First-principles data

C6H3Cl3 (No. 15), at a pressure of 4 GPa; LDA (VWN); average electron effective mass 2.23 m₀
BaCaO8Sc4 (No. 216); OFR2; average electron effective mass 0.87 m₀
O6PdPuSr2 (No. 148); r2SCAN; average electron effective mass 0.62 m₀
Cs2MnVSe4 (Fddd); r²SCAN+rVV10; average electron effective mass 2.80 m₀
C14H14Cl2N2O4Pt (No. 15), at a pressure of 4.5 GPa; rVV10; average electron effective mass 3.54 m₀
carbon diselenide (No. 136), shear strain of +0.75% between the [110] and [001] directions; r²SCAN+D3(BJ) (remark: doubtful); average electron effective mass 1.13 m₀
O6P2Pb (No. 12); LDA+U (remark: doubtful); average electron effective mass 0.60 m₀
GaAl2BAs4 (R3m); PBEsol+D3(BJ) (remark: doubtful: the gap is so narrow that the bands may be inverted); average electron effective mass 0.09 m₀
AgAuBaTe2 (No. 67); PBEsol (remark: doubtful: the gap is so narrow that the bands may be inverted); average electron effective mass 0.21 m₀
BrH2La (No. 166); TASK; average electron effective mass 2.62 m₀
AgCl6Rb4 (No. 128); r²SCAN+rVV10; average electron effective mass 3.20 m₀
C8H6Br2O2 (No. 14); r²SCAN+rVV10; average electron effective mass 1.90 m₀
copper(II) metavanadate (No. 15); r2SCAN; average electron effective mass 6.70 m₀
Br8PtZn2 (No. 12); r²SCAN+rVV10; average electron effective mass 9.40 m₀
Br8HgLi3Tl3 (No. 166); r²SCAN+rVV10; average electron effective mass 0.63 m₀
F8H2PbPu (No. 12); r2SCAN; average electron effective mass 43.00 m₀
GaK2Se6Tl (No. 8); r2SCAN (remark: doubtful); average electron effective mass 0.48 m₀
CH4Co2O7P2 (No. 15); r²SCAN+rVV10; average electron effective mass 49.00 m₀
Br2CCaN2Yb (No. 8); r2SCAN; average electron effective mass 1.40 m₀
Ba4SSr2Te5 (No. 8); r2SCAN (remark: doubtful); average electron effective mass 0.39 m₀
Bi2OSe2 (No. 129), at a pressure of 2 GPa; vdW-DF-cx; average electron effective mass 0.18 m₀
Ca2HgO2Cl2 (C2/m); r2SCAN; average electron effective mass 0.66 m₀
B3In2N5 (No. 119), at a pressure of 8 GPa; PBEsol; average electron effective mass 0.20 m₀
dipotassium peroxide (No. 64), uniaxial strain ∥ [100]: -1.5%; mBJ (remark: doubtful: the pseudopotential, basis or grid may have caused an error); average electron effective mass 1.35 m₀